Simulation summary

calcite calcium carbonate (#167), T = 300 K by r²SCAN -> frequency below which heat is carried in 100 nm grains (90%) 262 cm-1